{"compound": "rhombohedral Y2SbTe", "space_group": "No. 160", "method": "r2SCAN meta-GGA", "resistivity from phonons at 300 K (in the basal plane) [μΩ cm]": 47.75, "resistivity from phonons at 300 K (along c) [μΩ cm]": 176.2, "electron-phonon coupling constant λ": 0.423, "electrons' mean free path at 300 K [nm]": 4.054}
{"compound": "La2FeCoSi2", "space_group": "P-4m2", "method": "r²SCAN + spin-orbit coupling", "magnetic anisotropy energy [meV per magnetic atom]": 0.19}